Simulation summary

HSE06+SOC predicts that hole transport in GaOF (P4_12_12, No. 92) has a S at carrier concentration 1e+18 cm⁻³ and T = 600 K of 766 μV K⁻¹, a S at carrier concentration 1e+19 cm⁻³ and T = 600 K of 568 μV K⁻¹, a S at carrier concentration 1e+20 cm⁻³ and T = 600 K of 371 μV K⁻¹ and a S at carrier concentration 1e+21 cm⁻³ and T = 600 K of 186 μV K⁻¹.
r2SCAN+SOC predicts that hole transport in Sr2Bi2O5 (P2_1/m, No. 11) has a S at carrier concentration 1e+18 cm⁻³ and T = 600 K of 722 μV K⁻¹, a S at carrier concentration 1e+19 cm⁻³ and T = 600 K of 524 μV K⁻¹, a S at carrier concentration 1e+20 cm⁻³ and T = 600 K of 327 μV K⁻¹ and a S at carrier concentration 1e+21 cm⁻³ and T = 600 K of 145 μV K⁻¹.
r2SCAN+SOC gives electron carriers in double perovskite tricalcium tellurate a S at carrier concentration 1e+18 cm⁻³ and T = 600 K of -557 μV K⁻¹, a S at carrier concentration 1e+19 cm⁻³ and T = 600 K of -362 μV K⁻¹, a S at carrier concentration 1e+20 cm⁻³ and T = 600 K of -193 μV K⁻¹ and a S at carrier concentration 1e+21 cm⁻³ and T = 600 K of -90 μV K⁻¹.
HSE06+SOC predicts that holes in Ba2MgF6 (I4/mmm) (remark: The holes are so heavy that they may hop rather than move in bands, which the calculation assumes) has a S at carrier concentration 1e+18 cm⁻³ and T = 600 K of 860 μV K⁻¹, a S at carrier concentration 1e+19 cm⁻³ and T = 600 K of 661 μV K⁻¹, a S at carrier concentration 1e+20 cm⁻³ and T = 600 K of 463 μV K⁻¹ and a S at carrier concentration 1e+21 cm⁻³ and T = 600 K of 264 μV K⁻¹.
HSE06+SOC gives electron carriers in indium(II) sulfide (R3m, No. 160) a S at carrier concentration 1e+18 cm⁻³ and T = 600 K of -369 μV K⁻¹, a S at carrier concentration 1e+19 cm⁻³ and T = 600 K of -184 μV K⁻¹ and a S at carrier concentration 1e+20 cm⁻³ and T = 600 K of -68 μV K⁻¹.
HSE06+SOC predicts that hole transport in ZnPtTeO6 (P-31c, No. 163) has a S at carrier concentration 1e+18 cm⁻³ and T = 600 K of 828 μV K⁻¹, a S at carrier concentration 1e+19 cm⁻³ and T = 600 K of 630 μV K⁻¹, a S at carrier concentration 1e+20 cm⁻³ and T = 600 K of 431 μV K⁻¹ and a S at carrier concentration 1e+21 cm⁻³ and T = 600 K of 231 μV K⁻¹.
HSE06+SOC gives electrons in chalcopyrite AgInS2 (I-42d) a S at carrier concentration 1e+18 cm⁻³ and T = 600 K of -357 μV K⁻¹, a S at carrier concentration 1e+19 cm⁻³ and T = 600 K of -174 μV K⁻¹ and a S at carrier concentration 1e+20 cm⁻³ and T = 600 K of -55 μV K⁻¹.
HSE06+SOC gives hole transport in Ag5(PO4)Te (P4/nmm, No. 129) a S at carrier concentration 1e+18 cm⁻³ and T = 600 K of 654 μV K⁻¹, a S at carrier concentration 1e+19 cm⁻³ and T = 600 K of 456 μV K⁻¹, a S at carrier concentration 1e+20 cm⁻³ and T = 600 K of 265 μV K⁻¹ and a S at carrier concentration 1e+21 cm⁻³ and T = 600 K of 108 μV K⁻¹.
r2SCAN+SOC gives hole transport in Ag2ZnSiTe4 (I-42m, No. 121) (remark: The undoped crystal's own electrons and holes change the coefficient by 10 μV/K or more up to 10¹⁸ per cm³ at 600 K and up to 10¹⁹ at 900 K, and the second set's often at heavier doping and lower temperature too. Those values, of which some even have their sign reversed, hang on the gap, and on giving electrons and holes the same relaxation time. r2SCAN usually makes a gap too narrow. HSE06 gives these bands a gap of 0.75 eV) a S at carrier concentration 1e+18 cm⁻³ and T = 600 K of 217 μV K⁻¹, a S at carrier concentration 1e+19 cm⁻³ and T = 600 K of 330 μV K⁻¹, a S at carrier concentration 1e+20 cm⁻³ and T = 600 K of 194 μV K⁻¹ and a S at carrier concentration 1e+21 cm⁻³ and T = 600 K of 91 μV K⁻¹.
HSE06+SOC gives holes in beta-GaSe (P63/mmc) a S at carrier concentration 1e+18 cm⁻³ and T = 600 K of 524 μV K⁻¹, a S at carrier concentration 1e+19 cm⁻³ and T = 600 K of 327 μV K⁻¹, a S at carrier concentration 1e+20 cm⁻³ and T = 600 K of 148 μV K⁻¹ and a S at carrier concentration 1e+21 cm⁻³ and T = 600 K of 16 μV K⁻¹.
r2SCAN+SOC predicts that hole transport in monetite (dibasic calcium phosphate) (P1, No. 1) (remark: The holes are so heavy that they may hop rather than move in bands, which the calculation assumes) has a S at carrier concentration 1e+18 cm⁻³ and T = 600 K of 785 μV K⁻¹, a S at carrier concentration 1e+19 cm⁻³ and T = 600 K of 587 μV K⁻¹, a S at carrier concentration 1e+20 cm⁻³ and T = 600 K of 388 μV K⁻¹ and a S at carrier concentration 1e+21 cm⁻³ and T = 600 K of 186 μV K⁻¹.
r2SCAN+SOC gives electron carriers in NaBaBi (P-62m, No. 189) (remark: The undoped crystal's own electrons and holes change the coefficient by 10 μV/K or more up to 10¹⁸ per cm³ at 900 K, and the second set's often at heavier doping and lower temperature too. Those values hang on the gap, and on giving electrons and holes the same relaxation time. r2SCAN usually makes a gap too narrow. HSE06 gives these bands a gap of 0.47 eV) a S at carrier concentration 1e+18 cm⁻³ and T = 600 K of -362 μV K⁻¹, a S at carrier concentration 1e+19 cm⁻³ and T = 600 K of -207 μV K⁻¹ and a S at carrier concentration 1e+20 cm⁻³ and T = 600 K of -123 μV K⁻¹.